Simulation summary

| formula | symmetry | functional | shear modulus (Hill average) [GPa] | Young's modulus (Hill average) [GPa] | elastic constant C11 [GPa] | elastic constant C12 [GPa] | elastic constant C13 [GPa] | elastic constant C33 [GPa] |
|---|---|---|---|---|---|---|---|---|
| CsRbCaFeH6 | P3m1 | PET-OMat-S (machine-learned potential) | 13.07 | 31.23 | 30.04 | 9.21 | 2.53 | 72.37 |